First-principles data

We ran DFT-r2SCAN on AgMnVF6 [C2] (remark: another spin order may be lower) and found that its total magnetic moment per formula unit is 3.00 μ_B.
We ran DFT-PBE on CaMn2Sb2 [P-3m1] and found that its magnetic moment per formula unit is 0.00 μB.